r2SCAN+rVV10 with HSE06 band edges run on Pt2Si (101)/ZnSiO3 (110) interface (remark: this method failed a lab check: a barrier's change between two metals on one substrate) finished: n-type barrier height = 2.16 eV, p-type barrier height = 3.39 eV
r2SCAN+rVV10 with HSE06 band edges run on Ta (110)/KMgF3 (100) interface (remark: this method failed a lab check: a barrier's change between two metals on one substrate) finished: n-type barrier height = 3.02 eV, p-type barrier height = 6.78 eV
r2SCAN+rVV10 with HSE06 band edges run on Pm-3m YZn(110) on F-43m BeS(110) (remark: this method failed a lab check: a barrier's change between two metals on one substrate) finished: n-type barrier height = 0.992 eV, p-type barrier height = 3.09 eV
r2SCAN with HSE06 band edges run on film of Tl on InGaAs2 (110) (remark: this method failed a lab check: a barrier's change between two contacts on one III–V crystal; this method failed a lab check: a barrier's change between two nitrides or other such compounds on Si or Ge) finished: n-type barrier height = 0.12 eV, p-type barrier height = 0.40 eV
r2SCAN+rVV10 with HSE06 band edges run on Pa-3 CuS2(100) on C2/m Al2O3(100) (remark: this method failed a lab check: a barrier's change between two metals on one substrate) finished: n-type barrier height = 4.35 eV, p-type barrier height = 2.28 eV
r2SCAN+rVV10 with HSE06 band edges run on Pm-3m VTc(110) on F-43m InP(110) (remark: this method failed a lab check: a barrier's change between two metals on one substrate) finished: n-type barrier height = -0.114 eV, p-type barrier height = 1.50 eV
r2SCAN with HSE06 band edges run on film of ScIr on AlSb (110) (remark: this method failed its lab check) finished: n-type barrier height = 0.94 eV, p-type barrier height = 0.63 eV
r2SCAN with HSE06 band edges run on film of Hf on Ge (110) finished: n-type barrier height = 0.47 eV, p-type barrier height = 0.18 eV [measured: Hf on Ge: Schottky barrier for electrons 0.64 eV (300 K, n-type, highest reported value)]
r2SCAN+rVV10 with HSE06 band edges run on Im-3m Mo(100) on P42/nmc ZrO2(001), fit 2 (remark: this method failed a lab check: a barrier's change between two metals on one substrate) finished: n-type barrier height = 1.24 eV, p-type barrier height = 4.45 eV
r2SCAN+rVV10 with HSE06 band edges run on Al (110)/monolayer antimonene junction (remark: this method failed a lab check: a barrier's change between two contacts, against spectra) finished: n-type barrier height = 0.724 eV, p-type barrier height = 0.745 eV
r2SCAN with HSE06 band edges run on Co2Si on Si(001), with segregated Ga (remark: this method failed its lab check) finished: n-type barrier height = 0.53 eV, p-type barrier height = 0.59 eV
r2SCAN with HSE06 band edges run on Dy on 3C-SiC(001) (remark: this method failed its lab check; 4f levels left out) finished: n-type barrier height = 0.38 eV, p-type barrier height = 1.84 eV
r2SCAN+rVV10 with HSE06 band edges run on Fm-3m ThSe(100) on F-43m ZnS(110) (remark: this method failed a lab check: a barrier's change between two metals on one substrate) finished: n-type barrier height = 1.11 eV, p-type barrier height = 2.30 eV
r2SCAN+rVV10 with HSE06 band edges run on Pt2Ge (10-10)/CuPN2 (110) interface (remark: this method failed a lab check: a barrier's change between two metals on one substrate) finished: n-type barrier height = 2.12 eV, p-type barrier height = 1.17 eV
r2SCAN with HSE06 band edges run on film of Ru2Si on 4H-SiC (000-1) (remark: this method failed its lab check) finished: n-type barrier height = 1.28 eV, p-type barrier height = 1.86 eV
r2SCAN+rVV10 with HSE06 band edges run on In(101) on LaScO3(100) (orthorhombic perovskite structure) finished: n-type barrier height = 2.12 eV
r²SCAN run on Pt(311)/GaN(10-10) interface with Be on the Ga site, sheet concentration of 2.02×10¹⁴ atoms/cm² (remark: an idealized interface; this method failed its lab check on Si and Ge) finished: Schottky barrier height for electrons, φBn = 1.46 eV, φB,p = 0.90 eV
r2SCAN+rVV10 with HSE06 band edges run on ZrB12 (100)/Na2S5 (011) interface, fit 3 (remark: this method failed a lab check: a barrier's change between two metals on one substrate) finished: n-type barrier height = 1.08 eV, p-type barrier height = 1.70 eV
r2SCAN+rVV10 with HSE06 band edges run on PtSe2 (0001)/Mg2V2O7 (001) interface (remark: this method failed a lab check: a barrier's change between two metals on one substrate) finished: n-type barrier height = 0.83 eV, p-type barrier height = 3.40 eV
r2SCAN+rVV10 with HSE06 band edges run on Mg (0001)/CdSiAs2 (110) interface (remark: this method failed a lab check: a barrier's change between two metals on one substrate) finished: n-type barrier height = 0.53 eV, p-type barrier height = 0.92 eV
r2SCAN+rVV10 with HSE06 band edges run on Zr (10-11)/tetragonal GeO2 (110) interface, fit 3 (remark: this method failed a lab check: a barrier's change between two metals on one substrate) finished: n-type barrier height = -0.190 eV, p-type barrier height = 3.94 eV
r2SCAN+rVV10 with HSE06 band edges run on Pm-3m Sc3InN(100) on P4/nmm LaOCl(001) (remark: this method failed a lab check: a barrier's change between two metals on one substrate) finished: n-type barrier height = 0.62 eV, p-type barrier height = 4.98 eV
r2SCAN with hybrid band edges run on a-B0.9Ba0.1O1.24N0.14 in contact with Ga2AsSb (remark: a learned potential made the glass; this method failed its lab check) finished: conduction band offset Ec(B0.9Ba0.1O1.24N0.14) − Ec(Ga2AsSb) = 3.363 eV, valence band offset Ev(Ga2AsSb) − Ev(B0.9Ba0.1O1.24N0.14) = 4.351 eV
r2SCAN with HSE06 band edges run on film of Mo5Si3 on diamond (100) (remark: this method failed its lab check) finished: n-type barrier height = 4.35 eV, p-type barrier height = 0.95 eV